Computed values

Within r²SCAN+rVV10, Rb2Cu2SeS [Amm2, No. 38] is found to have an E_f of -0.82 eV/atom.
Ba3AsP2 [P-62m, No. 189] was studied in r²SCAN+rVV10, where its ratio of bulk modulus to shear modulus equals 2.25, its longitudinal acoustic velocity equals 3.77 km s⁻¹, its transverse sound velocity equals 1.99 km s⁻¹, its average sound velocity equals 2.23 km s⁻¹, its Debye temperature θD equals 205 K and its glass limit of κ_lat equals 0.41 W m-1 K-1.
Within r²SCAN, YbFe2 intermetallic [P63/mmc, No. 194] is found to have an electronic density of states at the Fermi level N(EF) of 1.09 per eV per atom.
YZnSi [I41md] was studied in r²SCAN, where its ε1 at 633 nm equals 5.8 and its dielectric loss factor ε″ at 633 nm wavelength equals 13.